DFT results

[r²SCAN] orthorhombic BeHgCuTe3 [Imm2, no. 44]: average volume per atom = 27.1 Å³/atom
[PET-OMat-S (machine-learned potential)] trigonal Fe3Co4Ge2 [P-3m1, no. 164] (remark: without LO-TO splitting): maximum zone-center phonon frequency (no LO-TO splitting) = 250 1/cm